Calculated properties

When Ba4Cu3SnO9 [Pm-3n] is calculated with r2SCAN, the isochoric heat capacity (50 K) is 75 J/(mol K), the isochoric heat capacity (100 K) is 190 J/(mol K), the isochoric heat capacity (200 K) is 314 J/(mol K), the isochoric heat capacity (298 K) is 364 J/(mol K), the isochoric heat capacity (600 K) is 406 J/(mol K) and the isochoric heat capacity (1000 K) is 418 J/(mol K).
We ran r2SCAN on Na2Cu2ZrS4 [C2/m] and found that its vibrational entropy (50 K) is 29.7 J/(mol K), its vibrational entropy (100 K) is 97.2 J/(mol K), its vibrational entropy (200 K) is 212.4 J/(mol K), its vibrational entropy (298 K) is 292.5 J/(mol K), its vibrational entropy (600 K) is 443.7 J/(mol K) and its vibrational entropy (1000 K) is 557.1 J/(mol K).
We ran PBEsol+DMFT on TaW2MoSi8 [#65] (remark: doubtful: differences from other cells or methods may come from unequal k-meshes, smearings or other settings) and found that its electronic heat capacity coefficient γ is 6.79 mJ/(mol K²).
When Ti2In2N [R-3m] is calculated with r2SCAN, the vibrational entropy (50 K) is 14.0 J/(mol K), the vibrational entropy (100 K) is 45.5 J/(mol K), the vibrational entropy (200 K) is 100.5 J/(mol K), the vibrational entropy (298 K) is 141.5 J/(mol K), the vibrational entropy (600 K) is 222.0 J/(mol K) and the vibrational entropy (1000 K) is 284.0 J/(mol K).
When Ti2CN [Pnnm] is calculated with PBEsol+DMFT, the electronic heat capacity coefficient γ is 4.112 mJ/(mol K²).
When Hf3CrAl2C2 [#156] is calculated with PBEsol+DMFT, the electronic heat capacity coefficient γ is 14.424 mJ/(mol K²).
When Sc4AsTe4 [#12] is calculated with r2SCAN+rVV10, the energy above hull is 11 meV/atom, the cohesive energy is 4.81 eV/atom, the states at Fermi level is 0.30 per eV per atom, the unenhanced Sommerfeld coefficient is 6.39 mJ/(mol K²), the density is 5.41 g/cm³ and the formation energy with spin-orbit coupling is -1.480 eV/atom.
When CoNiCu [P4mm] is calculated with PBEsol+DMFT, the electronic heat capacity coefficient γ is 57.33 mJ/(mol K²).